DFT results

crystal, symmetry, method, remark, result
InV2O5, Cmcm, r2SCAN+U, the magnetic order is undecided, magnetic moment per formula unit 3.00 μB
Ni2ZrGa, R-3m, r2SCAN meta-GGA, -, net moment per formula unit 0.00 μB
Mn3Ge, Fm-3m, DFT (PBEsol), doubtful; another spin order may be lower, total spin moment 1.04 μB/formula unit
HgIn2S4 thiospinel, -, r2SCAN meta-GGA, -, total spin moment per formula unit 0.00 μB
DyScTe, P4/nmm, r2SCAN meta-GGA, 4f moments left out; the magnetic order is undecided, total magnetic moment 0.00 μB per formula unit
K6Li3Al3Sb2As4, C222, r2SCAN+rVV10, -, net moment per formula unit 0.00 μB
Ba2IrPdO6, Fm-3m, r2SCAN meta-GGA, not the ground state, net magnetic moment 4.93 μB per formula unit
Hf2ZrVO8, Pmm2, PBE+U, another spin order may be lower, magnetic moment 1.00 μB per formula unit